- Cs3RbK4Br8 in R-3m: r2SCAN+rVV10 energy separation ΔE to the next valence band 0.00 eV
- NaLi₂CuS₂ in Ibam, orthorhombic: r²SCAN energy separation ΔE to the next valence band 0.19 eV